According to r2SCAN, orthorhombic RhSb (Pnma, #62) has a total spin moment per formula unit of 0.00 μB.
At the r2SCAN level, hexagonal TiAuAl (P6_3/mmc, #194) shows a total spin moment of 0.00 μB per formula unit.
According to r2SCAN+rVV10, triclinic C11H15NO7S2V (P-1, #2) has a total spin moment of 1.00 μB/formula unit.
At the r2SCAN level, orthorhombic Ti6SiN4 (Cmcm, #63) shows a total spin moment per formula unit of 0.00 μB.
According to r2SCAN, rhombohedral TiV2MoO6 (R3, #146) (remark: doubtful; other calculations of this phase find no net moment) has a net moment of 2.01 μB/formula unit.
According to r2SCAN+rVV10, B2 YIr (Pm-3m, #221) (remark: in its own antiferromagnetic order) has a net moment of 0.00 μB/formula unit.
According to optB86b-vdW, tetragonal ScMnGe (P4/nmm, #129) (remark: other calculations of this phase find no net moment) has a magnetic moment of 2.13 μB per formula unit.
According to PBEsol, hexagonal U2NiCdSn2 (P-6m2, #187) (remark: another spin order may be lower) has a total magnetic moment of 4.60 μB/formula unit.
According to PBEsol, hexagonal Co2Ta9S6 (P-62m, #189) has a magnetic moment of 0.00 μB/formula unit.
According to r2SCAN+rVV10, orthorhombic Cd2ZnSe3 (Imm2, #44) has a total magnetic moment per formula unit of 0.00 μB.
According to r2SCAN+rVV10, HgInAsSe (R3m) has a total spin moment of 0.00 μB/formula unit.
At the r2SCAN level, Hf2S (P63/mmc) shows a total magnetic moment of 0.00 μB per formula unit.
At the r2SCAN level, zinc-blende lithium fluoride shows a magnetic moment of 0.00 μB per formula unit.
According to LDA, CrO (P42/mmc) has a total magnetic moment of 0.00 μB per formula unit.
At the r2SCAN+rVV10 level, ZnBeSe2 (Pmc21) shows a total magnetic moment of 0.00 μB per formula unit.
At the r2SCAN level, ScZr3Ru4 (Pmm2) shows a net moment per formula unit of 0.00 μB.
At the B3LYP level, tetragonal BaMn2P2 (I4/mmm, #139) (remark: in its own antiferromagnetic order) shows a magnetic moment of 0.00 μB per formula unit.
According to r2SCAN+D3, tetragonal Ba2Cu3O4Cl2 (I4/mmm, #139) has a total magnetic moment of 0.97 μB/formula unit.
According to LDA+U, PbRhF6 (R-3m) (remark: doubtful: the smearing may have much effect on the result; another spin order may be lower) has a total magnetic moment per formula unit of 0.94 μB.
At the r2SCAN level, CaNi3 (R-3m) shows a total magnetic moment per formula unit of 1.05 μB.
According to r2SCAN, rhombohedral Ba2CaUO6 (R-3, #148) has a magnetic moment of 0.00 μB/formula unit.
At the r2SCAN level, trigonal Mg2Mn2Nb2O9 (P-3c1, #165) shows a magnetic moment per formula unit of 0.00 μB.
According to LDA, hexagonal ZrTaCrC (P-6m2, #187) has a total magnetic moment of 0.50 μB/formula unit.
According to PBEsol, ZrNbMn4 (P-3m1) (remark: another spin order may be lower) has a total spin moment of 0.80 μB per formula unit.
At the PBEsol level, HfTaMn2 (Cmmm) shows a net moment of 0.39 μB/formula unit.
At the LDA level, tetragonal Mn2CuGa (P4/mmm, #123) (remark: other calculations of this phase find no net moment) shows a total magnetic moment of 4.24 μB per formula unit.
According to r2SCAN, monoclinic ZrPdB (C2, #5) has a total spin moment per formula unit of 0.00 μB.
According to PBEsol, orthorhombic IrCo6Pt5 (Cmmm, #65) (remark: another spin order may be lower) has a total spin moment of 13.22 μB/formula unit.
According to r2SCAN, orthorhombic MgTi5Co6 (Immm, #71) has a magnetic moment per formula unit of 3.99 μB.
At the HSE06 level, rhombohedral dysprosium oxide fluoride (remark: other calculations of this phase find no net moment) shows a total magnetic moment per formula unit of 5.00 μB.
According to PBE, rhombohedral Zn2Pt3O8 (R-3m, #166) has a magnetic moment of 0.00 μB per formula unit.
At the r2SCAN level, monoclinic Zr2N2Te (C2/c, #15) shows a magnetic moment of 0.00 μB/formula unit.